| crystal | symmetry | theory | result |
|---|---|---|---|
| Al₃B₂As₅ | I4̄m2, #119 | r2SCAN+rVV10 | unit cell volume (Z = 2) 376.9 Å³ |
| Zr₄AsSeS₄ | Cm, #8 | r²SCAN | unit cell volume (Z = 2) 438.3 Å³; volume per atom 21.91 Å³ |
| Ca₃Sn₄Te₇ | R3̄m, #166 | r2SCAN+rVV10 | unit cell volume (hexagonal axes) 1357 Å³; number of formula units Z 3 |
| CsRbMgI₄ | I4mm, #107 | PET-OMAD-S (machine-learned potential) | unit cell volume 607.7 Å³; number of atoms in the cell 14 |
| CoZn2 | P-3m1 | r²SCAN | unit cell volume 38.26 Å³; number of atoms in the cell 3 |
| Mn₃W₂Br₁₂ | C2/m, #12 | r2SCAN+U+rVV10 | unit cell volume (34 atoms) 997.2 Å³ |
| Be2Sn2P3Sb | C2 | HISS+SOC | unit cell volume 340.7 Å³; number of atoms in the cell 16 |
| AgCu₂Sn | P6̄m2, #187 | PET-OMat-S (machine-learned potential) | unit cell volume 73.14 Å³; number of atoms in the cell 4 |
| Sn₂C₃Si₃ | Cm, #8 | PET-OMat-S (machine-learned potential) | unit cell volume 248.8 Å³; number of formula units Z 2 |
| Nb₃Mo₃N₄ | P4mm, #99 | PET-OMat-S (machine-learned potential) | unit cell volume (10 atoms) 118.6 Å³; volume per atom 11.86 Å³ |
| ZrTiN₂O | Cm, #8 | CHGNet 0.3.0 (machine-learned potential) | unit cell volume 337.9 Å³; number of formula units Z 6 |
| BaAu₄Ge₃ | P4/mmm, #123 | r²SCAN | unit cell volume (Z = 1) 173.2 Å³ |
| Sn2GeSe3 | P-3m1 | GGA-PBE | unit cell volume 156.3 Å³; number of formula units Z 1 |
| AlSe | Fm-3m | r²SCAN | unit cell volume 160.8 Å³; number of atoms in the cell 8 |
| NaGeO₆I | P312, #149 | SevenNet-0 (machine-learned potential) | unit cell volume (Z = 1) 119.9 Å³ |
| BaYCu₂Si₂ | P3̄m1, #164 | GGA-PBEsol | unit cell volume 124.8 Å³; number of atoms in the cell 6 |
| SnOS | P213 | PET-OMat-S (machine-learned potential) | unit cell volume (12 atoms) 196.0 Å³; volume per atom 16.33 Å³ |
| RbNaSe | F4̄3m, #216 | GGA-PBEsol | unit cell volume (Z = 4) 418.0 Å³; volume per atom 34.84 Å³ |
| molybdenum iron boride (Mo₂FeB₂) | P4/mbm, #127 | GGA-PBEsol | unit cell volume (10 atoms) 102.2 Å³ |
| CsPtSb | P6̄m2, #187 | r²SCAN | unit cell volume (3 atoms) 104.7 Å³ |
| L12 LuAl₃ | - | GGA-PBEsol | unit cell volume (4 atoms) 71.26 Å³ |
| Sr2Ca2Mg2SbAsP2 | Cm | SOGGA | unit cell volume 516.7 Å³; number of formula units Z 2 |
| Ga₆PAs₅ | C2, #5 | PET-OMat-S (machine-learned potential) | unit cell volume (24 atoms) 559.2 Å³ |
| CaMo2O4 | Cmcm | r²SCAN | unit cell volume (28 atoms) 316.1 Å³ |